First-principles data

1. LiBiO₂ (lithium bismuth oxide) (No. 111): DFT-r2SCAN magnetic moment 0.00 Bohr magnetons per atom
2. Si₇BC₇N (No. 160): DFT-r2SCAN magnetic moment 0.00 Bohr magnetons per atom
3. YScS3 (Pnma): r2SCAN+rVV10 magnetic moment 0.00 Bohr magnetons per atom
4. zirconium monohydride (ZrH) (No. 62): DFT-r2SCAN magnetic moment 0.00 Bohr magnetons per atom
5. BaGa4As4O13 (I-4): DFT-r2SCAN magnetic moment 0.00 Bohr magnetons per atom
6. CaCoFe₂O₆ (calcium cobalt iron oxide) (No. 5): DFT-r2SCAN (remark: the magnetic order is undecided) magnetic moment 0.00 Bohr magnetons per atom
7. Pd₂TiTe₂ (palladium titanium telluride) (No. 122): DFT-PBEsol magnetic moment 0.00 Bohr magnetons per atom
8. ReAlGe (P4/nmm): r2SCAN+rVV10 magnetic moment 0.00 Bohr magnetons per atom
9. Li-Ir-Au compound Li₄Ir₃Au₉ (No. 139): DFT-r2SCAN magnetic moment 0.00 Bohr magnetons per atom
10. β-PtO2 (Pnnm): DFT-HSE06 magnetic moment 0.00 Bohr magnetons per atom
11. CuS (Amm2): DFT-PBEsol magnetic moment 0.00 Bohr magnetons per atom
12. Zn₂BeO₃ (zinc beryllium oxide) (No. 9): DFT-PBE magnetic moment 0.00 Bohr magnetons per atom